First-principles data

With DFT-PBE, we obtain for TiYAl2O6 [Imm2] a bulk modulus of 183 GPa. With DFT-HSE06, we obtain for TlNO3 (thallium(I) nitrate) [Pnma, orthorhombic] a theoretical least direct gap of 4.88 eV. Calculations on Sb2AlP3 [I-4m2, tetragonal] with DFT (LDA) (remark: without LO-TO splitting) yield a top optical phonon of 433 cm-1. With r²SCAN+U, we obtain for double perovskite Ca2FeMoO6 a density of 4.73 g/cm³ and an energy above competing phases of 4 meV/atom.